Calculated properties

At the BEEF-vdW level, Sc4Sb2SiP (P-3m1) shows a conventional cell volume (8 atoms) of 179.9 Å³ and a volume per atom of 22.48 Å³.